First-principles data

* Ga7P4Sb3 (space group R3m), -1.5% biaxial strain in the (11-20) plane: DFT (PBEsol) E_strain 5.094 meV/atom, average in-plane stress (tensile positive) -2.188 GPa
* ordered Ge0.4Si0.6 (space group Imma, #74), -1% equibiaxial strain in (010): Tersoff (force field) E_strain 2.582 meV/atom, average in-plane stress (tensile positive) -1.997 GPa
* Fe2CoGe (space group P4/mmm), +1% biaxial strain in the (100) plane: PET-OMat-S (machine-learned potential) E_strain 0.630 meV/atom, average in-plane stress (tensile positive) 0.571 GPa
* ramsdellite TiO2, uniaxially strained by -2.4% along [001]: r2SCAN+D3(BJ) E_strain 1.705 meV/atom, tension-positive uniaxial stress -2.050 GPa
* wurtzite MgTe, uniaxially strained by -1% along [11-20]: LAK E_strain 0.451 meV/atom, tension-positive uniaxial stress -0.415 GPa
* ZrSn2S2Se4 (space group P3m1), +1.2% uniaxial strain along [0001]: rVV10 E_strain 0.355 meV/atom, tension-positive uniaxial stress 0.363 GPa
* rhombohedral ZnIn2S4, +0.5% equibiaxial strain in (0001): r2SCAN+D3(BJ)-ATM E_strain 0.462 meV/atom, average in-plane stress (tensile positive) 0.651 GPa
* Ni2Ag2In5Bi (space group P3m1, #156), -1.5% equibiaxial strain in (0001): SevenNet-0 (machine-learned potential) E_strain 2.028 meV/atom, average in-plane stress (tensile positive) -1.048 GPa
* RbAlPH (space group P6_3mc, #186), +3% biaxial strain parallel to (0001), zero out-of-plane strain: DFT (PBEsol) E_strain 13.69 meV/atom, average in-plane stress (tensile positive) 3.217 GPa
* MgVO3 (space group Cmcm, #63), uniaxially strained by -2% along [001]: PET-OMat-S+D3(BJ) (machine-learned potential) E_strain 3.547 meV/atom, tension-positive uniaxial stress -3.996 GPa
* A15 Mo3Si, +1.5% equibiaxial strain in (001): PET-OMAD-S (machine-learned potential) E_strain 10.60 meV/atom, average in-plane stress (tensile positive) 7.722 GPa
* ordered Ge0.75Si0.25 (space group R3m, #160), +1% equibiaxial strain in (0001): AM05 E_strain 2.401 meV/atom, average in-plane stress (tensile positive) 1.693 GPa
* SrPd4O8 (space group R-3m), +1.5% biaxial strain in the (0001) plane: DFT (PBEsol) E_strain 4.256 meV/atom, average in-plane stress (tensile positive) 3.002 GPa
* Cs2SiH6 (space group Fm-3m, #225), uniaxially strained by +2% along [001]: DFT (r2SCAN) E_strain 0.371 meV/atom, tension-positive uniaxial stress 0.422 GPa
* YTaO4 (space group Cmc2_1, #36), uniaxially strained by -1.5% along [001]: PET-MAD-S 1.6+D3(BJ) (machine-learned potential) E_strain 2.025 meV/atom, tension-positive uniaxial stress -3.232 GPa
* Ba3HfTi2O9 (space group Amm2, #38), -2.25% biaxial strain parallel to (010), zero out-of-plane strain: DFT (r2SCAN) (remark: doubtful) E_strain 17.84 meV/atom
* VRu2 (space group Immm, #71), -0.8% equibiaxial strain in (100): MACE-MPA-0 (machine-learned potential) E_strain 2.693 meV/atom, average in-plane stress (tensile positive) -3.958 GPa
* wurtzite InSb (space group P6_3mc, #186), [0001] axis strained by +1.5%, remaining dimensions unchanged: PET-OMat-S (machine-learned potential) E_strain 1.935 meV/atom, tension-positive uniaxial stress 1.095 GPa
* YAgSe2 (space group C2/m), -1% biaxial strain in the (010) plane: DFT (PBEsol) E_strain 1.255 meV/atom, average in-plane stress (tensile positive) -0.826 GPa
* thortveitite-type Sc2Ge2O7 (space group C2/m, #12), -0.75% equibiaxial strain in (100): DFT (r2SCAN) E_strain 0.891 meV/atom, average in-plane stress (tensile positive) -1.531 GPa
* ordered Sc0.25Al0.75N (space group P3m1, #156), -1% equibiaxial strain in (0001): vdW-DF2 E_strain 2.765 meV/atom, average in-plane stress (tensile positive) -3.642 GPa
* Sc2SiTe (space group R-3m, #166), +2% equibiaxial strain in (10-10): PET-OMat-S (machine-learned potential) E_strain 6.632 meV/atom, average in-plane stress (tensile positive) 2.248 GPa
* Sc2InAl3N6 (space group P-3m1, #164), +0.8% equibiaxial strain in (0001): DFT (r2SCAN) E_strain 2.111 meV/atom, average in-plane stress (tensile positive) 4.448 GPa
* CuInGeS4 (space group I-4, #82), +3% equibiaxial strain in (100): DFT (PBEsol) E_strain 7.457 meV/atom, average in-plane stress (tensile positive) 1.771 GPa